First-principles data

According to r²SCAN, intermetallic MgV4Os5 [P4/mmm] has an atomic volume of 13.9 Å³ per atom. At the r²SCAN level, the lanthanum gadolinium oxide La2GdO3 [P-3m1] shows a B0 of 135 GPa.